Calculated properties

r²SCAN run on Hf2Zr2O [P4/mmm] finished: volume of the conventional unit cell = 92.40 Å³, number of formula units Z = 1
vdW-DF3-opt2 run on ZrTiAg8 [C2/m] finished: unit cell volume (20 atoms) = 349.0 Å³, volume per atom = 17.45 Å³
MACE-MPA-0 (machine-learned potential) run on Ti2TaRe3 [P3m1] finished: unit cell volume = 93.89 Å³, number of formula units Z = 1
r²SCAN run on lithium metathiogermanate [Cc] finished: conventional cell volume = 487.5 Å³, number of formula units Z = 4
DFT-LDA run on SrMgSn [Pnma] finished: volume of the conventional unit cell = 330.6 Å³, number of formula units Z = 4
r2SCAN+U run on NiMnTeO6 [P312] finished: cell volume V (Z = 1) = 94.77 Å³
GGA-PBE run on Ba2ZrSnO6 [P4/mmm] finished: unit cell volume (Z = 1) = 148.8 Å³
HSE06+D3(BJ) run on Nb3VSe2 [P4mm] finished: unit cell volume = 99.65 Å³, number of atoms in the cell = 6
r²SCAN run on In4SbAs3 [Pm-3m] finished: cell volume = 195.0 Å³, number of atoms in the cell = 8
SCAN+rVV10 run on BAl3P2As2 [Pmm2] finished: volume of the unit cell = 153.1 Å³, number of formula units Z = 1
r²SCAN run on MgPd2Pt5 [I4/mmm] finished: volume of the conventional unit cell (16 atoms) = 241.8 Å³
PET-MAD-S 1.6 (machine-learned potential) run on ZrSi5Ge6 [P3m1] finished: conventional cell volume (12 atoms) = 269.9 Å³
GGA-PBEsol run on Y2BC2 [I4/mmm] finished: cell volume (10 atoms) = 140.4 Å³, volume per atom = 14.04 Å³
BEEF-vdW run on MnFeIr2Co2Ga2 [P-4m2] finished: conventional cell volume = 105.2 Å³, number of atoms in the cell = 8, volume per atom = 13.16 Å³
r²SCAN run on NaCuAl2Te4 [C2/m] finished: unit cell volume (Z = 4) = 987.2 Å³
MS-B86bl run on Ta6FeAl2 [P-62m] finished: unit cell volume = 148.9 Å³, number of formula units Z = 1
AM05 run on SnSi7 [P-43m] finished: cell volume V (8 atoms) = 173.4 Å³
r²SCAN run on Ti6Ge [P31m] finished: unit cell volume (70 atoms) = 1168 Å³, volume per atom = 16.69 Å³
PET-OMAD-S (machine-learned potential) run on SnCd4S3Se2 [R3m] finished: cell volume V (hexagonal axes, Z = 3) = 820.6 Å³, volume per atom = 27.35 Å³
r²SCAN run on cuprous phosphate [P-43m] finished: unit cell volume (Z = 1) = 89.36 Å³
r²SCAN run on GdDyO2(OH)2 [Pm] finished: unit cell volume = 90.24 Å³, number of formula units Z = 1, volume per atom = 11.28 Å³
MEAM (force field) run on hcp palladium finished: conventional cell volume = 29.46 Å³, number of atoms in the cell = 2
GGA-PBEsol run on Nb5C2N3 [R-3m] finished: cell volume V (hexagonal axes) = 321.8 Å³, number of formula units Z = 3
MACE-MPA-0 (machine-learned potential) run on Ga3PAs2 [P3m1] finished: volume of the conventional unit cell = 273.1 Å³, number of formula units Z = 2, volume per atom = 22.76 Å³
GGA-PBEsol run on LuGa2Al4P7 [Imm2] finished: conventional cell volume (Z = 2) = 599.4 Å³
SevenNet-l3i5 (machine-learned potential) run on InGa3N4 [P-4m2] finished: conventional cell volume = 102.2 Å³, number of atoms in the cell = 8
MACE-MPA-0 (machine-learned potential) run on zinc dioxide [Fm-3m] finished: cell volume (12 atoms) = 126.3 Å³
GGA-PBEsol run on D022 TaPd3 [I4/mmm] finished: cell volume V = 119.4 Å³, number of formula units Z = 2
optPBE-vdW run on CsSrBiBr6 [P312] finished: cell volume (9 atoms) = 394.9 Å³
r²SCAN run on ScSbSe3 [P2_1/m] finished: conventional cell volume (10 atoms) = 283.6 Å³, volume per atom = 28.36 Å³
r²SCAN run on LiPN2 [I-42d] finished: volume of the conventional unit cell (Z = 4) = 148.3 Å³
MACE-MPA-0 (machine-learned potential) run on Nb2TaVGe2 [Immm] finished: unit-cell volume = 196.3 Å³, number of atoms in the cell = 12